{"formula": "W2N3", "sg": "Cm", "case": "interstitial S", "xc": "r²SCAN", "E_b of one added S atom [eV]": -4.48, "lattice volume expansion due to a single sulfur interstitial [Å³]": 15.9, "change in total magnetization of the cell upon insertion of one S atom [Bohr magnetons]": 0.00}